Computed values

According to r²SCAN, Ru₂SrLi₂O₇ in I4/mmm has an energy above hull of 44 meV/atom, a cohesive energy of 4.90 eV/atom and a density of 5.28 g/cm³.

At the r2SCAN+SOC level, BaSr2F7 in C2/m shows a magnetic anisotropy constant of 0.012 MJ/m³, a magnetic anisotropy energy of 0.013 meV per magnetic atom and a spin magnetisation of 0.07 T.

According to N12, Pt₃Mg₂Si in R3̄m (remark: doubtful: the average over energy may be far from the value at the Fermi level itself, and can even change the other way) has a density of states within about 0.4 eV of the Fermi level of 0.264 states/eV per atom.

At the r2SCAN+U level, NbMnO₄ in C2/m shows an elastic constant (C11) of 268 GPa, an elastic constant (C12) of 137 GPa, an elastic constant (C13) of 74.3 GPa, an elastic constant (C22) of 276 GPa, an elastic constant (C23) of 92.4 GPa and an elastic constant (C33) of 197 GPa.